Simulation summary

YSF (space group No. 194) by DFT-HSE06 → conventional cell volume 236.4 Å³, number of atoms in the cell 12, volume per atom 19.70 Å³
PdS (space group No. 131) by DFT-PBEsol → conventional cell volume 73.86 Å³, number of atoms in the cell 4, volume per atom 18.47 Å³